DFT results

Crystal & Space group & Theory & Result & experiment \\
\hline
rock salt lead telluride & #225 & PBE0@PBE & calculated smallest direct gap 1.525 eV & smallest direct gap 0.32 eV (rocksalt, 300 K, direct) \\
sodium lithium mercury antimonide NaLiHg2Sb2 & #115 & r2SCAN & formation energy -0.30 eV per atom & - \\